r2SCAN predicts that alpha-GaPO4 (T = 600 K) has a phonon frequency at which cumulative κ_lat reaches 90% of the total of 130 cm-1.

r²SCAN+rVV10 gives monoclinic K2 Na2 P2 S6 [C2/m] an absolute value of eQV_zz/h at the sodium nucleus of 0.138 MHz, a highest pure quadrupole resonance frequency of sodium of 0.069 MHz, a phosphorus electric field gradient (V_zz) of -0.56 ×10²¹ V/m² and an asymmetry parameter of the electric field gradient at P of 0.52.

r2SCAN predicts that the (211) surface plane of cubic N4 Si1 Ta3 [Pm-3m] has a surface energy γ of 0.11 J m-2.

r²SCAN+rVV10 with HSE06 band edges predicts that N on Se's site in orthorhombic Sb2Se3 [Pnma] (site 4c at 0.37 0.25 0.55, in the growth that favours it most) has a ΔH_f (E_F = E_VBM + E_g/2) of 2.39 eV.